DFT results

Crystal & Symmetry & System & Theory & Remark & κL along a in a single 100 nm grain [W/mK] & Lattice thermal conductivity κL of an individual 100 nm crystallite along the b axis [W/mK] & c-axis lattice thermal conductivity of a single 100 nm grain [W/mK] \\
\hline
monoclinic Na3SnSi3O9F & C2/m & at 600 K & r2SCAN & - & 1.5 & 1.5 & 1.6 \\
orthorhombic In2CrTeO8 & Cmmm & at 600 K & r2SCAN & - & 7.3 & 4.1 & 7.2 \\
orthorhombic CuZnPdO4 (copper zinc palladium oxide) & Imma & at 300 K & r2SCAN & - & 10 & 15 & 7.4 \\
monoclinic MgTi2O2(PO4)2 & P2_1/c & at 300 K & r2SCAN & - & 4.3 & 4.0 & 4.1 \\
monoclinic YCuF5 (yttrium copper fluoride) & C2/c & at 300 K & r2SCAN & - & 3.3 & 1.5 & 2.7 \\
MgZrPt2Bi2 & I-42d & at 300 K & r2SCAN & metallic, and in good metals electrons carry most of the heat; the lattice part leaves out scattering by electrons, so may be too high & 2.9 & 2.9 & 2.5 \\
Y3RhO6 & R-3 & at 300 K & r2SCAN & - & 7.2 & 7.2 & 4.9 \\
In2IrO6 & Pnnm & at 600 K & r2SCAN & - & 1.4 & 2.9 & 2.3 \\
nadorite (PbSbO2Cl) & - & at 300 K & r2SCAN & - & 1.5 & 0.59 & 2.7 \\
rhombohedral ordered Mg0.5Cd0.5S & R-3m & at 300 K & r2SCAN & - & 2.5 & 2.5 & 1.8 \\
rhombohedral HgInPSe & R3m & at 300 K & r2SCAN+rVV10 & - & 1.8 & 1.8 & 0.85 \\
orthorhombic Sr2FeO3 (strontium iron oxide) & Immm & at 300 K & r2SCAN+U & - & 4.3 & 5.5 & 4.3 \\
orthorhombic AgCuIn2Sn2S8 & Imm2 & at 300 K & r2SCAN & - & 1.1 & 0.86 & 1.0 \\
LiLa2RuO6 & P21/c & at 300 K & r2SCAN & - & 2.4 & 1.8 & 2.5 \\
rhombohedral BaZn(SeO4)2 & R-3 & at 300 K & r2SCAN & - & 1.9 & 1.9 & 1.3 \\
Mg3CdO4 & Pmn21 & at 300 K & r2SCAN & - & 9.1 & 7.2 & 12 \\
monoclinic La2CoInO6 (lanthanum cobalt indium oxide) & P2_1/c & at 600 K & r2SCAN+U & - & 2.0 & 1.8 & 2.0 \\
orthorhombic intermetallic BaCaPb & Pnma & at 600 K & r2SCAN & - & 0.56 & 0.79 & 0.61 \\
monoclinic PdAs2 (palladium arsenide) & C2/c & at 600 K & r2SCAN & - & 3.8 & 6.8 & 7.8 \\
rhombohedral TlBiS2 (thallium bismuth sulfide) & R-3m & at 300 K & r2SCAN+rVV10 & - & 1.2 & 1.2 & 0.84 \\
Li2PdO2 & Immm & at 300 K & r2SCAN & - & 24 & 7.6 & 7.8 \\
monoclinic NaVO2F2 & P2_1 & at 300 K & r2SCAN & - & 1.8 & 3.8 & 1.4 \\
O'3-NaMnO2 & - & at 600 K & r2SCAN+U & - & 3.2 & 11 & 2.3 \\
orthorhombic AlOF & Pnma & at 300 K & r2SCAN & - & 5.2 & 4.3 & 4.4 \\